First-principles data

Compound & Symmetry & Theory & Remark & Result \\
\hline
orthorhombic ordered InAs0.2Sb0.8 & No. 65 & r2SCAN & - & unit cell volume 560.1 Å³; number of atoms in the cell 20 \\
hexagonal CsRbMn2Br6 (cesium rubidium manganese bromide) & No. 187 & SevenNet-l3i5 (machine-learned potential) & not the ground state & volume of the unit cell 341.5 Å³; number of formula units Z 1 \\
rhombohedral CdHgS2 (cadmium mercury sulfide) & No. 160 & MACE-MPA-0 (machine-learned potential) & - & volume of the conventional unit cell (hexagonal axes) 641.6 Å³; number of formula units Z 6; volume per atom 26.73 Å³ \\
monoclinic CoPtNi2Si4 (cobalt platinum nickel silicide) & No. 6 & GFN1-xTB (tight binding) & doubtful: it relaxed to a cell whose proportions differ from the given one's by over 8% & cell volume (8 atoms) 111.8 Å³; volume per atom 13.97 Å³ \\
rocksalt gallium nitride & No. 225 & vdW-DF3-opt1 & - & volume of the conventional unit cell (Z = 4) 76.03 Å³ \\
trigonal intermetallic Ti6PdSn & No. 147 & PBEsol & - & unit-cell volume 393.8 Å³; number of formula units Z 3 \\
hexagonal diamond silicon & - & LDA & - & conventional cell volume (4 atoms) 78.22 Å³; volume per atom 19.56 Å³ \\
Zr2CTl MAX phase & - & revPBE & - & cell volume V 152.1 Å³; number of formula units Z 2 \\
Al2SeS & Pmn21 & RPBE & - & conventional cell volume 211.9 Å³; number of atoms in the cell 8 \\
rhombohedral KIrS2 (potassium iridium sulfide) & No. 166 & optB88-vdW & - & volume of the conventional unit cell (hexagonal axes, Z = 3) 241.2 Å³ \\
TaV2W3 & Cmmm & LDA & - & cell volume 177.7 Å³; number of atoms in the cell 12 \\
orthorhombic Pt2SeS & No. 69 & HSE06 & - & unit-cell volume 643.3 Å³; number of formula units Z 8 \\
AlRhF6 & R-3 & LDA & - & cell volume (hexagonal axes) 251.9 Å³; number of atoms in the cell 24; volume per atom 10.50 Å³ \\
tetragonal Ba2ZnN2 (barium zinc nitride) & No. 139 & r2SCAN & - & cell volume (10 atoms) 225.0 Å³ \\
Y5LuTa2O14 & C2/m & PBEsol & - & unit cell volume 563.5 Å³; number of atoms in the cell 44 \\
orthorhombic intermetallic HfTa2Rh3Zn6 & No. 35 & PET-OMat-S (machine-learned potential) & - & volume of the unit cell 374.3 Å³; number of atoms in the cell 24; volume per atom 15.60 Å³ \\
monoclinic CdHgZn6TeSe7 & No. 8 & Stillinger-Weber (force field) & - & unit-cell volume 791.4 Å³; number of formula units Z 2; volume per atom 24.73 Å³ \\
cubic intermetallic Ca2TlIn & No. 225 & r2SCAN & - & volume of the conventional unit cell 457.0 Å³; number of formula units Z 4 \\
hexagonal Nb2In2C (niobium indium carbide) & No. 194 & r2SCAN & - & volume of the conventional unit cell 177.7 Å³; number of formula units Z 2; volume per atom 17.77 Å³ \\
Ruddlesden-Popper BaLa2Fe2O7 & - & r2SCAN+U & - & volume of the unit cell (24 atoms) 322.8 Å³ \\
Fe3IrPt4 & Pmma & r2SCAN & - & conventional cell volume (Z = 2) 226.4 Å³; volume per atom 14.15 Å³ \\
tetragonal KCuF5 (potassium copper fluoride) & No. 129 & r2SCAN & - & conventional cell volume 242.8 Å³; number of atoms in the cell 14 \\
rhombohedral intermetallic PtAuSn6 & No. 148 & r2SCAN & - & cell volume V (hexagonal axes, Z = 3) 600.6 Å³; volume per atom 25.02 Å³ \\
rhombohedral In3GaSb2As2 & No. 160 & PBE & - & unit cell volume (hexagonal axes, 48 atoms) 1512 Å³ \\
tetragonal La2SbSe & No. 123 & r2SCAN & - & cell volume V 127.9 Å³; number of formula units Z 1; volume per atom 31.98 Å³ \\
orthorhombic Y2Te5 (yttrium telluride) & No. 63 & PBEsol & - & volume of the unit cell 802.2 Å³; number of formula units Z 4 \\
cubic GaZnSb (gallium zinc antimonide) & No. 216 & MACE-MPA-0 (machine-learned potential) & - & cell volume 289.4 Å³; number of formula units Z 4; volume per atom 24.12 Å³ \\
MgCdSb4 & C2221 & r2SCAN+rVV10 & - & volume of the conventional unit cell 723.4 Å³; number of formula units Z 4 \\
tetragonal intermetallic CdMg2Cu2 & No. 139 & PBEsol & - & unit cell volume (10 atoms) 179.4 Å³ \\
tetragonal Y2BiTe2 (yttrium bismuth telluride) & No. 129 & r2SCAN+rVV10 & - & unit cell volume (Z = 2) 298.3 Å³ \\
Ni2GaAs & Pmc21 & MACE-MPA-0 (machine-learned potential) & - & conventional cell volume (8 atoms) 110.9 Å³; volume per atom 13.87 Å³ \\
BaNiRuSb2 & P4/nmm & r2SCAN & - & unit cell volume 238.9 Å³; number of atoms in the cell 10; volume per atom 23.89 Å³ \\